DFT results

Task: estimate the DFT-PBEsol result for Ba3V2O7 in I4/mmm, no. 139 (no spin) (remark: doubtful: the differences between the cells may be largely numerical noise or rounding).
Answer: energy relative to the ferromagnetically initialized configuration 2.34 meV per V atom